formula & space group & theory & formation energy [eV per atom] \\
\hline
GaTi3C & No. 10 & DFT-r2SCAN & -0.6 \\